At the the study of a defect (r2SCAN+rVV10, against HSE06's band edges) level, a hydrogen interstitial in B$_{14}$As$_{3}$P$_{11}$ (No. 156) shows a defect's formation energy in mid-gap, under the growth that favours it of 2.89 eV.
At the the study of a defect (r2SCAN, against HSE06's band edges) level, nickel replacing aluminum in zinc-blende AlP (No. 216) shows a defect's formation energy in mid-gap, under the growth that favours it of 1.97 eV.
At the the study of a defect (r2SCAN, against HSE06's band edges) level, Pb on Bi's site in Bi24V2O41 (P222) shows a defect's formation energy in mid-gap, under the growth that favours it of 0.10 eV.
At the the study of a defect (r2SCAN, against HSE06's band edges, with one trapped carrier's self-interaction removed) level, lithium replacing zinc in Mg$_{2}$Zn$_{7}$InSbTeO$_{16}$ (No. 20) shows a defect's formation energy in mid-gap, under the growth that favours it of 1.01 eV.
According to the study of a defect (r2SCAN, against HSE06's band edges), a nickel interstitial in pyrochlore Sc$_{2}$Si$_{2}$O$_{7}$ has a defect's formation energy in mid-gap, under the growth that favours it of 4.75 eV and an interstitial's formation energy in mid-gap, from its element of 4.75 eV.
At the the study of a defect (r2SCAN+rVV10, against HSE06's band edges) level, a hydrogen interstitial in BAs (No. 186) shows a defect's formation energy in mid-gap, under the growth that favours it of 3.05 eV.
At the the study of a defect (r2SCAN, against HSE06's band edges) level, gold replacing mercury in ordered Hg$_{0.2}$Cd$_{0.8}$S (No. 160) shows a defect's formation energy in mid-gap, under the growth that favours it of 1.15 eV.
According to the study of a defect (r2SCAN, against HSE06's band edges), a neon interstitial in HfSiO$_{4}$ (No. 141) has a defect's formation energy in mid-gap, under the growth that favours it of 3.55 eV and an interstitial's formation energy in mid-gap, from its element of 3.55 eV.
According to the study of a defect (r2SCAN, against HSE06's band edges), a hydrogen interstitial in Ag$_{2}$S (No. 63) has a defect's formation energy in mid-gap, under the growth that favours it of 1.47 eV.
At the the study of a defect (r2SCAN, against HSE06's band edges) level, a phosphorus interstitial in orthorhombic Y$_{2}$W$_{3}$O$_{12}$ shows a defect's formation energy in mid-gap, under the growth that favours it of 5.29 eV and an interstitial's formation energy in mid-gap, from its element of 1.92 eV.
According to the study of a defect (r2SCAN, against HSE06's band edges), arsenic replacing tellurium in Bi$_{2}$O$_{2}$Te (No. 139) has a defect's formation energy in mid-gap, under the growth that favours it of 1.51 eV.
According to the study of a defect (r2SCAN, against HSE06's band edges), a silicon interstitial in Pb$_{3}$TiO$_{5}$ (No. 4) has a defect's formation energy in mid-gap, under the growth that favours it of 2.54 eV and an interstitial's formation energy in mid-gap, from its element of -1.85 eV.
According to the study of a defect (r2SCAN, against HSE06's band edges), interstitial P in CoSbS (P213) has a defect's formation energy in mid-gap, under the growth that favours it of 4.40 eV and an interstitial's formation energy in mid-gap, from its element of 3.65 eV.
According to the study of a defect (r2SCAN+rVV10, against HSE06's band edges), Na on Hg's site in Hg3BeS4 (I-42m) has a defect's formation energy in mid-gap, under the growth that favours it of 0.38 eV.
At the the study of a defect (r2SCAN+rVV10, against HSE06's band edges, with one trapped carrier's self-interaction removed) level, nitrogen replacing oxygen in Zr$_{3}$GeO$_{7}$ (No. 15) shows a defect's formation energy in mid-gap, under the growth that favours it of 1.35 eV.
At the the study of a defect (r2SCAN, against HSE06's band edges) level, interstitial Cu in Ca2HfSiO6 (P21/c) shows a defect's formation energy in mid-gap, under the growth that favours it of 4.75 eV and a mid-gap cost of interstitial Cu from its element of 4.75 eV.